Calculated properties

Al<sub>7</sub>Cu<sub>16</sub>Sc<sub>6</sub> [No. 225] by r2SCAN (remark: the magnetic order is undecided) -> magnetic moment per atom 0.0 μB/atom
BiRbP<sub>2</sub>S<sub>6</sub> [No. 4] by r2SCAN+rVV10 -> enthalpy of formation -0.6 eV/atom
NbTaSi<sub>4</sub> [No. 8] by PBEsol+DMFT -> long-time d-shell moment in the paramagnet (maximum over sites) 0.092 μ_B, largest unscreened (instantaneous) d-shell local moment 1.708 μ_B, mass enhancement m*/m 1.026
zinc blende GeSi, erbium incorporated on the silicon sublattice by r2SCAN with HSE06 band edges -> zero-phonon line energy E<sub>ZPL</sub> for capture of a hole by the defect with charge -1 0.55 eV, lattice reorganization energy λ (h⁺ capture, initial q = -1) 0.28 eV, average vibrational quantum for hole capture by a center of charge -1 16 meV, lower-bound Huang-Rhys factor for capture of a hole by the defect with charge -1 17.2, classical NMP hole-capture barrier (initial charge state -1) 0.06 eV
Cr<sub>3</sub>NaO<sub>8</sub> [No. 12] by r2SCAN+U -> rms vibrational amplitude of sodium along a single axis at T = 298 K 0.138 Å, rms vibrational amplitude of chromium along a single axis at T = 298 K 0.081 Å, rms vibrational amplitude of oxygen along a single axis at T = 298 K 0.113 Å
rutile RuO<sub>2</sub>(100) on top of cubic ZnS(110) by r2SCAN+rVV10 -> shortest interfacial contact distance 1.97 Å, interfacial dipole energy 0.18 eV
MgFeO3 [R-3] by HSE06 -> magnitude of the largest Fe magnetic moment within atomic spheres 3.96 μ_B, magnitude of the largest O magnetic moment within atomic spheres 0.12 μ_B
Sn2TeS3 [C2/m], S on Sn's site, site 4i at 0.25 0 0.5 by r2SCAN+rVV10 with HSE06 band edges (remark: further charges may be stable) -> zero-phonon line energy E<sub>ZPL</sub> for capture of a hole by the defect with charge +1 0.56 eV, classical NMP hole-capture barrier (initial charge state +1) 0.00 eV
Pb3Zn3WO6(PO4)2 [P321] by r2SCAN (remark: signs depend on the cell's orientation) -> piezoelectric matrix element d<sub>11</sub> (strain-charge form) 9.3 pC/N, piezoelectric matrix element d<sub>14</sub> (strain-charge form) -1.7 pC/N
MgCuSn2As4 [I-4] by r2SCAN+rVV10 -> mean energy of the filled arsenic 4s states measured from the Fermi level -10.56 eV, occupation n_4p per As atom 3.9, mean energy of the filled arsenic 4p states measured from the Fermi level -2.47 eV
HTB-FeF<sub>3</sub> [No. 63] by r2SCAN+U shifted to the HSE06 gap -> n<sub>a</sub>(589 nm) 1.53, real part of the refractive index for E ∥ b at 589 nm 1.52, index of refraction along c at a wavelength of 589 nm 1.54 [measured: FeF3 (R-3c): refractive index 1.541 (at 589 nm, in the basal plane), refractive index 1.552 (at 589 nm, along c)]
SnMgTe<sub>2</sub> [No. 156] by r2SCAN+rVV10 -> rms vibrational amplitude of magnesium along a single axis at T = 0 K 0.064 Å, rms vibrational amplitude of tin along a single axis at T = 0 K 0.047 Å, rms vibrational amplitude of tellurium along a single axis at T = 0 K 0.044 Å
CoZnLa<sub>2</sub>O<sub>6</sub> [No. 148] by r2SCAN+U -> vibrational Helmholtz energy A<sub>vib</sub> at 50 K 57 meV atom⁻¹, vibrational Helmholtz energy A<sub>vib</sub> at 100 K 56 meV atom⁻¹, vibrational Helmholtz energy A<sub>vib</sub> at 200 K 45 meV atom⁻¹, vibrational Helmholtz energy A<sub>vib</sub> at 298 K 26 meV atom⁻¹, vibrational Helmholtz energy A<sub>vib</sub> at 600 K -70 meV atom⁻¹, vibrational Helmholtz energy A<sub>vib</sub> at 1000 K -253 meV atom⁻¹
Mn<sub>4</sub>CaGe<sub>6</sub> [No. 121], (001) face, 13.1 Å film by PBEsol+DMFT -> long-time d-shell moment in the paramagnet (maximum over sites) 2.219 μ_B, largest unscreened (instantaneous) d-shell local moment 2.780 μ_B
Zr6GeBi2 [P-62m], P-62m order with 50% unlike pairs by PBEsol -> electronic DOS in a window of about ±0.4 eV centered on the Fermi energy 0.679 states/eV per atom
ReU<sub>2</sub>Si<sub>3</sub> [No. 194] by r2SCAN -> interband part of Im ε(ω) at a photon energy of 3 eV 18, interband part of Im ε(ω) at a photon energy of 5 eV 13
Zn4S2SeTe [C2/m] by PBEsol -> electronic DOS in a window of about ±0.2 eV centered on the Fermi energy 0.183 states/eV per atom
Mo<sub>15</sub>Nb [No. 221] by r2SCAN -> electronic DOS in a window of about ±0.4 eV centered on the Fermi energy 0.564 states/eV per atom
Y2ON [C2/c] by r2SCAN -> interband part of Im ε(ω) at a photon energy of 3 eV 0.35, interband part of Im ε(ω) at a photon energy of 5 eV 2.8
AlCuRhNi [No. 216] by r2SCAN -> interband part of Im ε(ω) at a photon energy of 3 eV 10, interband part of Im ε(ω) at a photon energy of 5 eV 6.5
ReSeTe [No. 156] by r2SCAN+rVV10 -> lowest zone-center optical phonon frequency (negative if imaginary) 97.02 cm-1
Pd<sub>15</sub>CoFe<sub>4</sub> [No. 123] by r2SCAN -> magnetic moment per atom 1.0 μB/atom
La3CSb [Cmcm] by r2SCAN -> incompressibility 57 GPa
CsK2Sc(PO4)2 [P-3m1] by r2SCAN -> average self-force constant of Cs 44 N/m, average self-force constant of K 47 N/m, average self-force constant of Sc 257 N/m, average self-force constant of P 1003 N/m, average self-force constant of O 318 N/m
calcite-type InBO<sub>3</sub> [No. 167], valence-band holes by r2SCAN + spin-orbit coupling -> Seebeck coefficient (1e+18 cm⁻³ doping, 600 K) 811 uV/K, Seebeck coefficient (1e+19 cm⁻³ doping, 600 K) 613 uV/K, Seebeck coefficient (1e+20 cm⁻³ doping, 600 K) 415 uV/K, Seebeck coefficient (1e+21 cm⁻³ doping, 600 K) 219 uV/K
AuK<sub>4</sub>HI<sub>2</sub> [No. 10] by r2SCAN+rVV10 -> mean atomic volume 37 Å³ per atom
Pd<sub>6</sub>La<sub>2</sub>B [No. 166] by r2SCAN -> mean Bader charge on lanthanum atoms 1.56 e, mean Bader charge on palladium atoms -0.52 e, mean Bader charge on boron atoms 0.02 e
half-Heusler CoZrSb, at 300 K by r2SCAN -> frequency ω at which the normalized cumulative κ<sub>L</sub> reaches 50% 115 cm-1, frequency ω at which the normalized cumulative κ<sub>L</sub> reaches 90% 187 cm-1
SbB<sub>3</sub>O<sub>6</sub> [No. 5], valence-band holes by HSE06 + spin-orbit coupling -> Seebeck coefficient (1e+18 cm⁻³ doping, 900 K) 787 uV/K, Seebeck coefficient (1e+19 cm⁻³ doping, 900 K) 588 uV/K, Seebeck coefficient (1e+20 cm⁻³ doping, 900 K) 390 uV/K, Seebeck coefficient (1e+21 cm⁻³ doping, 900 K) 198 uV/K
AlGaAu<sub>2</sub>La [No. 119] by r2SCAN -> magnitude of e²qQ/h at the Ga site 11.9 MHz, highest pure quadrupole resonance frequency of gallium 5.94 MHz, aluminum electric field gradient (V<sub>zz</sub>) -1.45 ×10²¹ V/m², (V<sub>xx</sub> − V<sub>yy</sub>)/V<sub>zz</sub> at the Al site 0.00, magnitude of e²qQ/h at the Al site 5.15 MHz, highest pure quadrupole resonance frequency of aluminum 1.54 MHz
Sr2Al3Ge [Pmm2] by r2SCAN (remark: metallic, and in good metals electrons carry most of the heat) -> electronic part of the thermal conductivity at room temperature derived from the electrical resistivity via the W–F law 17 W/m-K, Pugh's ductility index (B/G) 1.23, longitudinal sound velocity 5.41 km/s, shear-wave speed c<sub>s</sub> 3.38 km/s, Debye sound velocity v<sub>D</sub> 3.72 km/s, Debye temperature 370 K, κ<sub>min</sub> 0.75 W/m-K
PuAgCs<sub>2</sub>Cl<sub>6</sub> [No. 225] by r2SCAN+rVV10 -> ΔE to next VB (same spin) 0.04 eV, separation of the valence-band edges of the two spin channels 1.21 eV